Computed values

compound & space group & functional & relative contribution of acoustic modes to the resistivity of holes, to the nearest 5% [%] & momentum relaxation time τm for holes [fs] & c-axis hole mobility (tetragonal, trigonal or hexagonal crystal) [cm²/(V s)] & μh (best axis, full matrix elements) [cm²/(V s)] & abs(S) at nh = 10¹⁸ cm⁻³ (same model) [uV/K] & HSE06 valence-band density-of-states mass [m0] \\
\hline
Be1 Ge1 P2 & No. 122 & PBEsol, with HSE06's band energies & 20 & 100 & 380 & 430 & 420 & 0.63 \\